{"compound": "B2 TiCo", "space_group": "Pm-3m", "method": "PBE+D3", "unit-cell volume (Z = 1) [Å³]": 25.54}
{"compound": "V2NiCu", "space_group": "P21/m", "method": "r2SCAN meta-GGA", "cell volume (80 atoms) [Å³]": 964.0}
{"compound": "cubic Pb2MgTeO6", "method": "HSE06 hybrid DFT", "cell volume V (Z = 4) [Å³]": 507.2, "volume per atom [Å³]": 12.68}
{"compound": "ScRh3", "space_group": "P63/mmc, no. 194", "method": "r²SCAN+rVV10", "cell volume V (Z = 2) [Å³]": 117.7}
{"compound": "ZnN2F2", "space_group": "C2/m, no. 12", "method": "rVV10", "cell volume (10 atoms) [Å³]": 141.1}
{"compound": "La3Ga2", "space_group": "I4/mmm, no. 139", "method": "r2SCAN meta-GGA", "volume of the conventional unit cell (10 atoms) [Å³]": 283.8}
{"compound": "MgAs2", "space_group": "P21/m", "method": "HSEsol", "unit cell volume (Z = 2) [Å³]": 118.1, "volume per atom [Å³]": 19.68}
{"compound": "Sr3ZrTi2O9", "space_group": "P4/mmm, no. 123", "method": "rigid-ion Morse (force field)", "cell volume [Å³]": 194.1, "number of atoms in the cell": 15}
{"compound": "HfTiGa4Al6", "space_group": "I-42m, no. 121", "method": "HSE06 hybrid DFT", "cell volume [Å³]": 419.0, "number of atoms in the cell": 24}
{"compound": "LaAcTh4", "space_group": "P-3m1, no. 164", "method": "r²SCAN+rVV10", "unit cell volume (Z = 2) [Å³]": 404.8}
{"compound": "PtS", "space_group": "P42/mmc, no. 131", "method": "GFN1-xTB (tight binding)", "remark": "doubtful: it relaxed to a cell whose proportions differ from the given one's by over 8%", "unit cell volume (4 atoms) [Å³]": 74.49, "volume per atom [Å³]": 18.62}
{"compound": "WNi4", "space_group": "I4/m, no. 87", "method": "r²SCAN+rVV10", "cell volume V [Å³]": 112.5, "number of atoms in the cell": 10, "volume per atom [Å³]": 11.25}
{"compound": "CdHgSe2", "space_group": "P-4m2, no. 115", "method": "WC", "cell volume [Å³]": 115.5, "number of formula units Z": 1}
{"compound": "Ga2S3", "space_group": "Cm, no. 8", "method": "r2SCAN meta-GGA", "unit cell volume (Z = 6) [Å³]": 671.1}
{"compound": "CrTiSbO6", "space_group": "P42nm, no. 102", "method": "r²SCAN+U", "cell volume V (Z = 2) [Å³]": 192.8}
{"compound": "MgHfZn", "space_group": "P4/nmm, no. 129", "method": "r2SCAN meta-GGA", "conventional cell volume (Z = 2) [Å³]": 114.9}